DFT results

Crystal & Symmetry & Method & Remark & Result \\
\hline
SrSbP & #129 & r2SCAN meta-GGA & - & volume of the conventional unit cell 174.4 Å³; number of formula units Z 2 \\
Ca3Al2Si2 & Immm & PET-OMat-S (machine-learned potential) & - & volume of the conventional unit cell (14 atoms) 344.8 Å³; volume per atom 24.63 Å³ \\
NiPt$_2$CoSi$_4$ & #6 & rev-vdW-DF2 & - & volume of the conventional unit cell 108.8 Å³; number of atoms in the cell 8; volume per atom 13.60 Å³ \\
Ba$_2$GeO$_4$ & #14 & SevenNet-0 (machine-learned potential) & - & volume of the conventional unit cell 499.8 Å³; number of formula units Z 4 \\
Au3Cu & I4/mmm & optB88-vdW & - & volume of the conventional unit cell (8 atoms) 133.0 Å³ \\
Ga2Al3N5 & C2/m & HSE06 hybrid DFT & - & volume of the conventional unit cell (20 atoms) 173.4 Å³; volume per atom 8.671 Å³ \\
beta-WP$_2$ & - & r2SCAN meta-GGA & - & volume of the conventional unit cell (12 atoms) 177.5 Å³ \\
Pd$_6$Ca$_2$Si & #166 & DFT (PBEsol) & - & volume of the conventional unit cell (hexagonal axes, Z = 3) 460.1 Å³ \\
Nb4Ti2Mo3 & P-3m1 & MACE-MPA-0 (machine-learned potential) & - & volume of the conventional unit cell 152.5 Å³; number of atoms in the cell 9 \\
Ti2ScBiO6 & R3, rhombohedral & SevenNet-0 (machine-learned potential) & doubtful: it relaxed to a cell whose proportions differ from the given one's by over 8% & volume of the conventional unit cell (hexagonal axes, 30 atoms) 363.1 Å³ \\
Ta$_9$Ir$_2$S$_6$ & #189 & r2SCAN meta-GGA & - & volume of the conventional unit cell (17 atoms) 319.4 Å³ \\
AlZn$_{11}$Sc & #12 & r2SCAN meta-GGA & - & volume of the conventional unit cell 387.4 Å³; number of formula units Z 2 \\
Co$_{15}$Zn$_8$BiS$_{32}$ & #166 & r2SCAN meta-GGA & - & volume of the conventional unit cell (hexagonal axes, Z = 3) 2720 Å³ \\
Cu$_2$LaCaGe$_4$ & #38 & HSE06 hybrid DFT & - & volume of the conventional unit cell 316.4 Å³; number of formula units Z 2; volume per atom 19.78 Å³ \\
TaCaGe & #129 & r2SCAN+SOC & - & volume of the conventional unit cell 131.8 Å³; number of formula units Z 2; volume per atom 21.97 Å³ \\
3C-SiC & - & DFT (PBEsol) & - & volume of the conventional unit cell (8 atoms) 82.66 Å³ \\
AgScSi & #11 & r2SCAN meta-GGA & - & volume of the conventional unit cell (Z = 6) 317.9 Å³ \\
Al$_2$NiCo & #123 & DFT (PBE) & - & volume of the conventional unit cell 47.62 Å³; number of formula units Z 1; volume per atom 11.90 Å³ \\
Hf$_3$Te$_2$SeH$_3$I$_3$ & #8 & SevenNet-l3i5+D3(BJ) (machine-learned potential) & - & volume of the conventional unit cell (24 atoms) 499.1 Å³ \\
Ca$_5$Si$_3$ & #140 & DFT (PBEsol) & - & volume of the conventional unit cell (32 atoms) 832.6 Å³ \\
NH4NiCl3 & I4/mcm & r2SCAN meta-GGA & - & volume of the conventional unit cell 450.7 Å³; number of atoms in the cell 36 \\
ZnCl$_2$ & #162 & r2SCAN meta-GGA & - & volume of the conventional unit cell (9 atoms) 180.6 Å³ \\
Ge7C & P3m1 & SevenNet-0 (machine-learned potential) & doubtful: it relaxed to a cell whose proportions differ from the given one's by over 8% & volume of the conventional unit cell 160.8 Å³; number of atoms in the cell 8; volume per atom 20.10 Å³ \\
ZrBaO$_3$ & #65 & HSE06 hybrid DFT & - & volume of the conventional unit cell (Z = 4) 303.5 Å³ \\
MnS & #225 & DFT (PBE) & not the ground state & volume of the conventional unit cell 139.9 Å³; number of formula units Z 4 \\
In$_{14}$Cd$_9$GeS$_{32}$ & #12 & r2SCAN meta-GGA & - & volume of the conventional unit cell 2584 Å³; number of formula units Z 2 \\
Ga$_2$Zn$_3$Ca & #191 & r2SCAN meta-GGA & - & volume of the conventional unit cell 108.5 Å³; number of formula units Z 1 \\
SiAs2Se5 & P-1 & r2SCAN+rVV10 & - & volume of the conventional unit cell (16 atoms) 459.7 Å³; volume per atom 28.73 Å³ \\
La2CoCu & Amm2 & r2SCAN meta-GGA & - & volume of the conventional unit cell 192.0 Å³; number of atoms in the cell 8 \\
olivine-type Mg$_2$GeSe$_4$ & - & r2SCAN meta-GGA & - & volume of the conventional unit cell (Z = 4) 670.3 Å³ \\
AlY$_3$Te$_4$Se$_2$ & #36 & r2SCAN+rVV10 & - & volume of the conventional unit cell (Z = 4) 1202 Å³ \\
Si$_2$CGe & #31 & PET-MAD-S 1.6 (machine-learned potential) & - & volume of the conventional unit cell (Z = 2) 117.9 Å³ \\